Calculations on AuIn3Ga3Ge2 (P-62m) with r²SCAN yield a density of states at the Fermi energy of 0.34 per eV per atom.